Compound & Symmetry & Functional & Result \\
\hline
orthorhombic Ge2Si4Ta2Ti & C222, #21 & DFT-PBE & unit-cell volume (18 atoms) 271.4 Å³ \\
rhombohedral Pd7Si2Sr3 & R-3m, #166 & DFT-r2SCAN & unit cell volume (hexagonal axes) 695.5 Å³; number of formula units Z 3 \\
rhombohedral BaCdO8S2 & R-3, #148 & DFT-PBEsol & unit cell volume (hexagonal axes, Z = 3) 481.0 Å³ \\
trigonal Cd2MgO3 & P-3m1, #164 & DFT-r2SCAN & unit-cell volume (6 atoms) 71.25 Å³ \\
monoclinic C4HfV3 & C2/m, #12 & DFT-PBE & conventional cell volume (16 atoms) 158.3 Å³ \\
LaPb2NbO6 & P4/mmm & DFT-PBE & cell volume V (10 atoms) 165.5 Å³; volume per atom 16.55 Å³ \\
monoclinic As4CaIn2Sr2 & C2/m, #12 & DFT-PBEsol & cell volume 492.2 Å³; number of atoms in the cell 18 \\
rhombohedral Ni7Pt & R-3m, #166 & DFT-r2SCAN & cell volume (hexagonal axes, Z = 6) 548.2 Å³ \\
Hg3BeS2Se2 & Cmm2 & DFT-PBEsol & volume of the conventional unit cell (Z = 2) 380.3 Å³ \\
wurtzite InP & P63mc, #186 & Vashishta (force field) & unit cell volume (Z = 2) 103.4 Å³; volume per atom 25.84 Å³ \\
triclinic C10H14O4Pt & P-1, #2 & HSE06+D3 & volume of the unit cell 271.0 Å³; number of formula units Z 1 \\
Cs2I3(HF2) & C2/m & rev-vdW-DF2 & unit-cell volume 538.4 Å³; number of formula units Z 2 \\
Zn2As & P4/nmm & r2SCAN+rVV10 & conventional cell volume 102.3 Å³; number of formula units Z 2 \\
hexagonal ITl & P63/mmc, #194 & DFT (LDA) & volume of the conventional unit cell 194.7 Å³; number of atoms in the cell 4; volume per atom 48.67 Å³ \\
tetragonal BaO6SrZr2 & P4/mmm, #123 & SevenNet-0 (machine-learned potential) & cell volume (10 atoms) 150.9 Å³; volume per atom 15.09 Å³ \\
rock-salt AsGa & Fm-3m, #225 & DFT-PBE & unit cell volume 157.0 Å³; number of formula units Z 4 \\
orthorhombic Ge5Ta2Ti4 & Ibam, #72 & DFT-r2SCAN & unit-cell volume (44 atoms) 715.0 Å³; volume per atom 16.25 Å³ \\
cubic In7Pt4Sn & P-43m, #215 & DFT-PBEsol & volume of the conventional unit cell (12 atoms) 260.0 Å³ \\
monoclinic GeSi3TaTi & C2, #5 & DFT-PBEsol & unit-cell volume 173.4 Å³; number of atoms in the cell 12 \\
PtCu2Al & Fm-3m & DFT-PBEsol & volume of the unit cell (Z = 4) 207.4 Å³; volume per atom 12.96 Å³ \\
rhombohedral La2RuSi & R3m, #160 & DFT-PBEsol & unit cell volume (hexagonal axes, Z = 3) 340.3 Å³; volume per atom 28.36 Å³ \\
monoclinic BeCd2S2Se2Zn & Pm, #6 & r2SCAN+D3(BJ)+SOC & unit-cell volume 176.0 Å³; number of formula units Z 1 \\
Rb3Al2Si2 & I4/mmm & r2SCAN+rVV10 & conventional cell volume (Z = 2) 532.8 Å³ \\
tetragonal GeHf3O8 & I-42m, #121 & DFT-HSE06 & volume of the conventional unit cell 259.0 Å³; number of formula units Z 2; volume per atom 10.79 Å³ \\